First-principles data

With r2SCAN, we obtain for Hf3NiCu2Al3 (space group No. 189) an E_form of -0.55 eV atom⁻¹.
Calculations on ZnMnSnO4 (space group No. 74) with r2SCAN+U yield a Neel temperature of 32 K, a mean-field critical temperature of 72 K, an asymptotic Curie temperature of -92 K, an energy width of the spin-wave spectrum of 7.6 meV, a maximum magnon propagation speed of 3.5 km/s and a slowest magnon speed of 0.84 km/s.
Calculations on Tl6Mo2O9 (space group Fm-3m) with HSE06 yield a theoretical bandgap energy of 2.41 eV.
Calculations on AgMn2S4 (space group No. 10) with r2SCAN yield an average volume per atom of 19.2 Å3/atom.